Calculated properties

r²SCAN gives orthorhombic CrMn$_{2}$B$_{6}$ (Immm, No. 71) a magnitude of the Mn quadrupole coupling constant of 55.7 MHz and a Mn NQR frequency ν$_{NQR}$ (highest line) of 14.9 MHz. r2SCAN+U predicts that monoclinic La$_{4}$Cu$_{4}$O$_{9}$ (Pm, No. 6) has a cell volume per atom of 17.1 A^3/atom. r2SCAN+U gives monoclinic Lu$_{2}$MnZrO$_{6}$ (P2$_{1}$/c, No. 14) a calculated VBM–CBM gap of 3.26 eV. vdW-DF-cx predicts that trigonal NbSnS$_{2}$Se$_{2}$ (P$\bar{3}$m1, No. 164) (+1% biaxial strain in the (0001) plane) has a calculated VBM–CBM gap of 0.00 eV. r²SCAN predicts that tetragonal Ti$_{8}$AlC$_{4}$ (I4/m, No. 87) has an electron-phonon resistivity at 300 K of 52.0 μΩ·cm. r2SCAN with HSE06 band edges gives interstitial Mg in Mg2NF (I41/amd) (remark: further charges may be stable) a charge-state transition level (0/2+) referenced to the VBM of 3.32 eV and a charge-state transition level (0/2+) under the CBM of 0.28 eV. r²SCAN predicts that NbNiRuIr (Pmmm) has an elastic modulus c$_{11}$ of 409 GPa, an elastic modulus c$_{12}$ of 224 GPa, an elastic modulus c$_{13}$ of 229 GPa, an elastic modulus c$_{22}$ of 432 GPa, an elastic modulus c$_{23}$ of 179 GPa and an elastic modulus c$_{33}$ of 451 GPa. r2SCAN with HSE06 band edges gives O vacancy in SrZnO2 (Pnma) (site 4c at 0.05 0.25 0.74) (remark: further charges may be stable) an emission FWHM at room temperature for hole capture in charge state +1 of 0.62 eV. HSE06 gives rhombohedral Ag$_{2}$AlGaO$_{4}$ (R$\bar{3}$m, No. 166) (1 + 1 superlattice) a CBM effective mass of 0.42 m₀. r2SCAN+rVV10 gives a (2$\bar{1}$$\bar{1}$3)-oriented surface of rhombohedral trifluorosulfonium tetrafluoroborate ((SF$_{3}$)(BF$_{4}$)) (R3, No. 146) a surface energy of 0.16 J m⁻². HSE06+BSE predicts that orthorhombic Mg$_{2}$BiPO$_{6}$ (Cmcm, No. 63) has a ground-state direct-exciton binding energy of 1.062 eV, a lowest dipole-allowed exciton energy of 4.050 eV and a BSE refractive index at 589 nm of 1.994. HSE06+D3(BJ) predicts that trigonal W$_{2}$Ti$_{2}$S$_{7}$Se (P3m1, No. 156) (+1.5% biaxial strain in the (0001) plane) has a D(E) averaged from about 0.4 eV below to about 0.4 eV above E$_{F}$ of 0.179 states/eV per atom, an E$_{strained}$ − E$_{unstrained}$ of 6.773 meV atom⁻¹ and a mean biaxial stress (tension positive) of 3.981 GPa. r²SCAN predicts that tetragonal MnFeIr$_{2}$ (P4/mmm, No. 123) has a modulus of the Mn atomic spin moment with SO coupling of 3.45 Bohr magnetons, a modulus of the Fe atomic spin moment with SO coupling of 3.27 Bohr magnetons, a modulus of the Ir atomic spin moment with SO coupling of 0.42 Bohr magnetons and a total spin magnetization with SOC of 0.56 μB per formula unit. r²SCAN predicts that orthorhombic BaAg$_{5}$Ga$_{2}$ (Immm, No. 71) has a reflectance at 450 nm of 61 %, a reflectance at 550 nm of 74 %, a reflectance at 633 nm of 76 % and a reflectance at 650 nm of 75 %. r²SCAN gives Sr2IrPd3Sb4 (P-4m2) a cell volume per atom of 23.2 A^3/atom. HSE06 gives trigonal Nb$_{3}$TeBr$_{4}$Cl$_{3}$ (P3m1, No. 156) a calculated monolayer band gap of 1.69 eV. GGA-PBEsol predicts that the point defect Ta$_\text{Hf}$ in trigonal Hf$_{3}$Ti$_{3}$GeSi$_{2}$ (P31m, No. 157) (1 in 9) has a D(E) averaged from about 0.4 eV below to about 0.4 eV above E$_{F}$ of 0.587 states/eV per atom. r2SCAN+U predicts that tavorite-type lithium cobalt fluorosulfate (at 600 K) has a cutoff frequency for 50% of the phonon heat transport of 58 cm-1 and a cutoff frequency for 90% of the phonon heat transport of 214 cm-1. r²SCAN predicts that TiCu7Al5 (Imm2) has a principal EFG component V$_{zz}$ at the Ti site of 1.05 ×10²¹ V/m², an asymmetry parameter of the electric field gradient at Ti of 0.04, a magnitude of the Ti quadrupole coupling constant of 6.30 MHz and a Ti NQR frequency ν$_{NQR}$ (highest line) of 1.35 MHz. r²SCAN gives tetragonal Sr$_{2}$Pt$_{4}$Zn$_{3}$Ge (P$\bar{4}$m2, No. 115) a reflectance at 450 nm of 51 %, a reflectance at 550 nm of 60 %, a reflectance at 633 nm of 62 % and a reflectance at 650 nm of 62 %. r2SCAN+rVV10 gives InGeP (Pmn21) a K$_{0}$ of 70 GPa. r2SCAN+SOC gives positive charge carriers (holes) in cubic strontium oxide (SrO) (Pm$\bar{3}$m, No. 221) a (S²σ/τ)_max at room temperature of 32 ×10¹⁰ W/(m K² s), a (S²σ/τ)_max at T = 600 K of 84 ×10¹⁰ W/(m K² s) and a (S²σ/τ)_max at T = 900 K of 120 ×10¹⁰ W/(m K² s). r²SCAN gives monoclinic Ti$_{2}$Nb$_{2}$C$_{3}$ (C2/m, No. 12) an electron-phonon resistivity at 300 K of 27.8 μΩ·cm. r²SCAN gives orthorhombic Ba$_{2}$MgWN$_{4}$ (Pmmn, No. 59) an average net Bader charge per Ba atom of 1.42 e, an average net Bader charge per Mg atom of 1.69 e, an average net Bader charge per W atom of 2.33 e and an average net Bader charge per N atom of -1.72 e.